HSE06 hybrid DFT gives CuAgGaAlTe4 (C2) a conventional cell volume of 466.8 Å³ and a number of formula units Z of 2.

HSE06 hybrid DFT gives Y2AlInO6 (Cm) a conventional cell volume of 762.4 Å³ and a number of formula units Z of 6.

GGA-PBEsol gives FeSn2 (I4/mcm) (remark: not the ground state) a conventional cell volume of 217.4 Å³ and a number of formula units Z of 4.

r2SCAN meta-GGA gives Sc5Sb3N (P6_3/mcm) a conventional cell volume (Z = 2) of 359.5 Å³.

RPBE predicts that GeSi2N4 (I-42d) has a conventional cell volume of 296.3 Å³ and a number of atoms in the cell of 28.

r2SCAN+rVV10 gives β-Ag2Te (P2_1/c) a conventional cell volume (12 atoms) of 269.8 Å³.

GGA-PBEsol predicts that Mg3Zn5S8 (Pm) has a conventional cell volume of 327.3 Å³ and a number of formula units Z of 1.

r2SCAN meta-GGA gives LaCuGe3 (I4mm) a conventional cell volume of 196.9 Å³ and a number of atoms in the cell of 10.

r2SCAN meta-GGA gives Ba6SrCa5 (Cmmm) a conventional cell volume of 1341 Å³, a number of atoms in the cell of 24 and a volume per atom of 55.86 Å³.

HSE06 hybrid DFT predicts that B2 RhGa (Pm-3m) has a conventional cell volume (2 atoms) of 26.98 Å³.

PET-OMat-S (machine-learned potential) gives In2GaAs3 (I-4m2) a conventional cell volume of 331.9 Å³ and a number of formula units Z of 2.

GGA-PBEsol gives Au4PbSiP4 (Amm2) a conventional cell volume (20 atoms) of 396.2 Å³.